* Pt2Ag2O7 in Fd-3m: DFT-r2SCAN cell volume 1016 Å³, number of atoms in the cell 88